Calculations on CaGaNb₆ (Cmcm) with PET-MAD, harmonic, on a structure that the potential relaxed and DFT didn't yield an ω_upper/ω_lower of the lowest phonon gap (MLIP, 1 if none) of 1, a zero-point energy from a machine-learned potential of 24.1 meV per atom and a vibrational contribution to the entropy at T = 298 K (ML potential) of 312.0 J/(mol K). With PET-OMat, harmonic, on a structure that the potential relaxed and DFT didn't, we obtain for LaHfFe2 (P2/m) an ω_upper/ω_lower of the lowest phonon gap (MLIP, 1 if none) of 1, a zero-point energy from a machine-learned potential of 26.4 meV per atom and a vibrational contribution to the entropy at T = 298 K (ML potential) of 155.2 J/(mol K). With PET-MAD, harmonic, on a structure that the potential relaxed and DFT didn't, we obtain for Mg4SnB2 (Cm) an ω_upper/ω_lower of the lowest phonon gap (MLIP, 1 if none) of 1, a zero-point energy from a machine-learned potential of 50.7 meV per atom and a vibrational contribution to the entropy at T = 298 K (ML potential) of 175.7 J/(mol K). With PET-MAD, harmonic, on a structure that the potential relaxed and DFT didn't, we obtain for Ag₂GeHfO₅ (P2₁/c) an ω_upper/ω_lower of the lowest phonon gap (MLIP, 1 if none) of 1.27, a zero-point energy from a machine-learned potential of 55.5 meV per atom and a vibrational contribution to the entropy at T = 298 K (ML potential) of 249.3 J/(mol K).